First-principles data

Calculations on In5Ga2P7 (R3m) with GFN1-xTB (tight binding) yield a unit cell volume (hexagonal axes) of 1058 Å³, a number of formula units Z of 3 and a volume per atom of 25.19 Å³.

With optPBE-vdW, we obtain for orthorhombic Be1 Hg2 Se2 Te1 (#36) a unit cell volume (Z = 4) of 666.4 Å³.

Calculations on monoclinic Al2 Ga1 In5 P6 Sb2 (#6) with MACE-MPA-0+D3(BJ) (machine-learned potential) yield a unit cell volume of 406.9 Å³ and a number of formula units Z of 1.

With r2SCAN-L, we obtain for orthorhombic Ni2 Sn1 Zr2 (#65) a unit cell volume of 176.9 Å³ and a number of formula units Z of 2.

With r2SCAN meta-GGA, we obtain for hexagonal Cu1 Lu1 Sn1 (#194) a unit cell volume (6 atoms) of 123.1 Å³.

Calculations on monoclinic Ba2 Sr8 Zn1 (#12) with r2SCAN meta-GGA yield a unit cell volume (Z = 2) of 1179 Å³.

With r2SCAN meta-GGA, we obtain for orthorhombic O7 Tl3 W1 (#63) a unit cell volume (Z = 4) of 610.3 Å³.

With r2SCANh, we obtain for cubic O6 Os2 Rb1 (#227) a unit cell volume of 1026 Å³ and a number of formula units Z of 8.

With MACE-MPA-0 (machine-learned potential), we obtain for monoclinic Co2 Rh2 Ru3 (#12) a unit cell volume of 186.1 Å³, a number of atoms in the cell of 14 and a volume per atom of 13.30 Å³.

With PET-OMAD-S (machine-learned potential), we obtain for purple plague (AuAl₂) a unit cell volume (12 atoms) of 216.5 Å³.

With revPBE, we obtain for Na2MgGeO4 (Pmm2) a unit cell volume of 88.87 Å³ and a number of atoms in the cell of 8.

With PET-OMAD-S (machine-learned potential), we obtain for CsK2InCl4 (P2/m) a unit cell volume of 264.4 Å³ and a number of formula units Z of 1.

Calculations on Hf6Cd4Tl2N3 (P3m1) with r2SCAN meta-GGA yield a unit cell volume (Z = 1) of 271.6 Å³.

Calculations on triclinic Al7 Cu15 Ga8 Sr1 Te32 Zn1 (#1) with HSEsol yield a unit cell volume (Z = 1) of 1739 Å³.

With GFN1-xTB (tight binding), we obtain for θ-dinickel silicide a unit cell volume (6 atoms) of 76.23 Å³.

Calculations on hexagonal cadmium sulfide (CdS) (#194) with r2SCAN meta-GGA yield a unit cell volume of 82.62 Å³ and a number of atoms in the cell of 4.